Simulation summary

r2SCAN+rVV10 run on Ca4Sb2Te (I-42d, #122) finished: crystal density = 4.19 g/cm3, energy relative to competing phases = -21 meV atom⁻¹, E_coh = 3.86 eV/atom
r²SCAN run on KHg2F6 (R32, #155) finished: crystal density = 5.58 g/cm3, energy relative to competing phases = 60 meV atom⁻¹, E_coh = 2.55 eV/atom, DOS(EF) = 0.27 per eV per atom
r2SCAN+rVV10 run on amorphous Si69Ti13B11Al7 oxide (remark: a learned potential made the glass) finished: volumetric mass density = 2.41 g/cm3
r²SCAN run on Bi5Fe7O18 (C2) finished: crystal density = 6.63 g/cm3, energy relative to competing phases = 48 meV atom⁻¹, E_coh = 4.64 eV/atom
r²SCAN run on BaCdIn3 (I4mm, #107) finished: crystal density = 6.695 g/cm3, mean nearest-neighbour distance = 3.049 Å, lattice parameter a = 4.873 Å, c-axis lattice parameter = 12.41 Å, mean Cd-site bond distance (CN = 5) = 2.919 Å
r2SCAN+rVV10 run on K16Cd8OTe15 (Pmn21, #31) finished: crystal density = 3.94 g/cm3, energy relative to competing phases = 25 meV atom⁻¹, E_coh = 2.68 eV/atom
r2SCAN+rVV10 run on Fe4Ni3 (P-1, #2) finished: crystal density = 8.47 g/cm3, energy relative to competing phases = 30 meV atom⁻¹, E_coh = 4.98 eV/atom, DOS(EF) = 0.68 per eV per atom
r²SCAN run on MgCu5Sn (P4/mmm) finished: crystal density = 7.421 g/cm3, mean nearest-neighbour distance = 2.561 Å, lattice parameter a = 3.583 Å, c-axis lattice parameter = 8.031 Å, mean distance between the Cu site and its first-shell neighbors = 2.621 Å
r²SCAN run on Li2IrGa (F-43m, #216) finished: crystal density = 8.74 g/cm3, energy relative to competing phases = -8 meV atom⁻¹, E_coh = 3.73 eV/atom, DOS(EF) = 0.27 per eV per atom
r2SCAN+rVV10 run on SrIrAs (P4/nmm, #129) finished: crystal density = 8.12 g/cm3, energy relative to competing phases = 181 meV atom⁻¹, E_coh = 4.90 eV/atom, DOS(EF) = 0.36 per eV per atom
optB86b-vdW run on YSbTe4 (Pccm, #49) finished: crystal density = 6.71 g/cm3, energy relative to competing phases = 37 meV atom⁻¹, DOS(EF) = 0.28 per eV per atom
r2SCAN+rVV10 run on amorphous Ge15Sb12Se47Te26 (remark: a learned potential made the glass) finished: volumetric mass density = 4.92 g/cm3
r2SCAN+rVV10 run on C10H7FN2O2 (P21) finished: crystal density = 1.61 g/cm3
r²SCAN run on Ti6V7 (R-3m) finished: crystal density = 5.44 g/cm3
r²SCAN run on Rb3ReH6 (Fm-3m, #225) finished: crystal density = 4.260 g/cm3, mean nearest-neighbour distance = 2.143 Å, lattice parameter a = 8.877 Å, mean distance between the Rb site and its first-shell neighbors = 3.068 Å
r2SCAN+rVV10 run on B4O5F2 (C2/m, #12) (remark: elastically unstable) finished: crystal density = 2.20 g/cm3
r²SCAN run on Li3O (P21/m) finished: crystal density = 1.32 g/cm3, energy relative to competing phases = 12 meV atom⁻¹, E_coh = 3.37 eV/atom, DOS(EF) = 0.13 per eV per atom
r2SCAN+rVV10 run on a-HfO2–La2O3–Al2O3–SiO2 (51.4 mol% HfO2, 21.5 mol% La2O3, 17.4 mol% Al2O3, 9.7 mol% SiO2) (remark: a learned potential made the glass) finished: volumetric mass density = 6.53 g/cm3
r²SCAN run on Mn3Ir (P4/mmm, #123) finished: crystal density = 10.4 g/cm3 [experiment: Mn3Ir (L12 (AuCu3 type), Pm-3m): density 11070 kg/m³, or 11.07 g/cm³]
r2SCAN+rVV10 run on amorphous In54Sn24Zn14Si8 oxide (remark: a learned potential made the glass) finished: volumetric mass density = 6.33 g/cm3
r²SCAN run on Ti5Si2O (P21/m, #11) finished: crystal density = 4.64 g/cm3, energy relative to competing phases = 74 meV atom⁻¹, E_coh = 5.65 eV/atom, DOS(EF) = 0.54 per eV per atom
rev-vdW-DF2 run on Bi2Sb (R-3m) finished: crystal density = 8.38 g/cm3, DOS(EF) = 0.19 per eV per atom [experiment: density 8.886 g/cm³ (287.15 K, specific gravity of Bi-Sb alloy)]
r²SCAN run on LaHf2N3 (P-3m1, #164) finished: crystal density = 11.10 g/cm3, energy relative to competing phases = -22 meV atom⁻¹, E_coh = 7.02 eV/atom, DOS(EF) = 0.23 per eV per atom